tetragonal Dy$_{5}$Au$_{2}$Sb [I4/mcm] by r2SCAN (remark: 4f levels left out) -> E$_{hull}$ 10 meV per atom, density of states at the Fermi level 0.76 per eV per atom, bare electronic specific heat coefficient γ 14.32 mJ/(mol K²), crystal density 10.54 g/cm^3, formation energy with SOC -0.894 eV atom⁻¹
LaNiPdSnSb [P4/nmm] by r2SCAN -> E$_{hull}$ 9 meV per atom, atomisation energy per atom 4.54 eV atom⁻¹, density of states at the Fermi level 0.40 per eV per atom, bare electronic specific heat coefficient γ 4.70 mJ/(mol K²), crystal density 8.52 g/cm^3, formation energy with SOC -0.841 eV atom⁻¹
orthorhombic YMgSi$_{2}$ [Pnma] by r2SCAN -> E$_{hull}$ 80 meV per atom, atomisation energy per atom 4.27 eV atom⁻¹, density of states at the Fermi level 0.26 per eV per atom, bare electronic specific heat coefficient γ 2.44 mJ/(mol K²), crystal density 3.56 g/cm^3
LaMnSi2 [Pnma] by r2SCAN -> E$_{hull}$ 28 meV per atom, atomisation energy per atom 4.76 eV atom⁻¹, density of states at the Fermi level 0.43 per eV per atom, bare electronic specific heat coefficient γ 4.12 mJ/(mol K²), crystal density 5.28 g/cm^3